At the DFT (r2SCAN) level, migration of the Ti interstitial in scandium oxide (Sc2O3) [No. 206] (bixbyite, charge state +2, unpaired electrons: 2) shows a migration barrier in all three dimensions of 2.03 eV.
According to hybrid DFT (HSE06), migration of the Mo interstitial in boron arsenide (BAs) [No. 216] (zinc-blende, charge state +1, unpaired electrons: 1) (remark: If the spin changes on the way, to 3 unpaired electrons, the barrier in r2SCAN could be as low as 3.10 eV; If the spin changes on the way, to 3 unpaired electrons, the barrier in HSE06 could be as low as 3.05 eV) has a migration barrier in all three dimensions of 3.38 eV.
At the hybrid DFT (HSE06) level, migration of the Cl interstitial in alumina (Al2O3) (corundum, charge state +1) (remark: this method missed its lab check) shows a migration energy for three-dimensional diffusion of 1.69 eV.